DFT results

Ru$_{2}$PbSi (P2$_{1}$, no. 4) | MACE-MPA-0 (machine-learned potential) | unit cell volume (8 atoms) 133.1 Å³ | volume per atom 16.63 Å³
MnFe3Co3 (Fmm2) | MACE-MPA-0 (machine-learned potential) | unit cell volume 322.7 Å³ | number of formula units Z 4
Hf2AlN MAX phase (P63/mmc) | r2SCAN | unit cell volume (Z = 2) 124.8 Å³
ZrAuAl (F$\bar{4}$3m, no. 216) | MACE-MPA-0 (machine-learned potential) | unit cell volume 255.1 Å³ | number of atoms in the cell 12 | volume per atom 21.26 Å³